{"compound": "monolayer ZrS3 on Pd(100)", "method": "r²SCAN+rVV10", "remark": "the sheet didn't stay whole", "ideal work of separation (unrelaxed) [J m-2]": 2.334, "interfacial spacing [Å]": 1.948, "contact work function [eV]": 5.172, "vacuum level change (sheet-covered minus bare surface) [eV]": -0.014}
{"compound": "1L InSe/Sb(0001) interface", "method": "r²SCAN+rVV10", "ideal work of separation (unrelaxed) [J m-2]": 0.224, "interfacial spacing [Å]": 3.38, "contact work function [eV]": 4.51, "vacuum level change (sheet-covered minus bare surface) [eV]": 0.0437}
{"compound": "1L PdS2/WSi2(110) interface", "method": "r²SCAN+rVV10", "remark": "the sheet didn't stay whole", "ideal work of separation (unrelaxed) [J m-2]": 1.732, "interfacial spacing [Å]": 2.272, "contact work function [eV]": 4.302, "vacuum level change (sheet-covered minus bare surface) [eV]": 0.785}
{"compound": "1L arsenene/TaN(110) interface", "method": "r²SCAN+rVV10", "remark": "the sheet didn't stay whole", "ideal work of separation (unrelaxed) [J m-2]": 2.850, "interfacial spacing [Å]": 2.363, "contact work function [eV]": 4.568, "vacuum level change (sheet-covered minus bare surface) [eV]": 0.002}
{"compound": "monolayer BiOCl on TiS2", "method": "r²SCAN+rVV10", "ideal work of separation (unrelaxed) [J m-2]": 0.220, "interfacial spacing [Å]": 3.23, "contact work function [eV]": 5.97, "vacuum level change (sheet-covered minus bare surface) [eV]": -0.0686}
{"compound": "1L Sb2Te3/TiN(100) interface", "method": "r²SCAN+rVV10", "ideal work of separation (unrelaxed) [J m-2]": 0.705, "interfacial spacing [Å]": 3.065, "contact work function [eV]": 2.823, "vacuum level change (sheet-covered minus bare surface) [eV]": 1.233}
{"compound": "1L SnS/IrO2(110) interface", "method": "r²SCAN+rVV10", "remark": "the sheet didn't stay whole", "ideal work of separation (unrelaxed) [J m-2]": 2.598, "interfacial spacing [Å]": 1.534, "contact work function [eV]": 6.084, "vacuum level change (sheet-covered minus bare surface) [eV]": -1.810}
{"compound": "1L BiOI/VS2 interface", "method": "r²SCAN+rVV10", "ideal work of separation (unrelaxed) [J m-2]": 0.264, "interfacial spacing [Å]": 3.38, "contact work function [eV]": 5.67}
{"compound": "1L GaSe/NiTe2 interface", "method": "r²SCAN+rVV10", "ideal work of separation (unrelaxed) [J m-2]": 0.263, "interfacial spacing [Å]": 3.471, "contact work function [eV]": 4.657, "vacuum level change (sheet-covered minus bare surface) [eV]": -0.156}
{"compound": "monolayer SnSe on Ta(100)", "method": "r²SCAN+rVV10", "remark": "the sheet didn't stay whole", "ideal work of separation (unrelaxed) [J m-2]": 4.191, "contact work function [eV]": 3.918, "vacuum level change (sheet-covered minus bare surface) [eV]": 0.540}
{"compound": "1L ZrNCl/Pt(110) interface", "method": "r²SCAN+rVV10", "ideal work of separation (unrelaxed) [J m-2]": 0.555, "interfacial spacing [Å]": 2.574, "contact work function [eV]": 5.286, "vacuum level change (sheet-covered minus bare surface) [eV]": -0.533}
{"compound": "monolayer GaTe on TaC(100)", "method": "r²SCAN+rVV10", "ideal work of separation (unrelaxed) [J m-2]": 0.519, "interfacial spacing [Å]": 3.23, "contact work function [eV]": 3.62, "vacuum level change (sheet-covered minus bare surface) [eV]": 0.237}